Computed values

* Mo3W (R-3m, No. 166): PBEsol + spin-orbit coupling RMS Fermi speed 0.85 ×10⁶ m/s, logarithmic average phonon frequency ω_log 22 meV, ħω̄_2 24 meV, Eliashberg function moment 2∫ω α²F(ω) dω 210 meV², phonon energy ħω where cumulative λ(ω) reaches λ/2 23 meV, phonon cutoff energy 34 meV